Within r2SCAN meta-GGA, SrNiAl3 (Pnma, orthorhombic) is found to have an average interband ε₂ between 800 and 2500 nm of 36.

Within r2SCAN meta-GGA, ZrNbGe2Sb2 (P4mm, tetragonal) is found to have an average interband ε₂ between 800 and 2500 nm of 17.

Nb6NiAs2 (P-62m) was studied in r2SCAN meta-GGA, where its average interband ε₂ between 800 and 2500 nm equals 52.

Zr5Pb3Ge (P63/mcm, hexagonal) was studied in r2SCAN meta-GGA, where its average interband ε₂ between 800 and 2500 nm equals 24.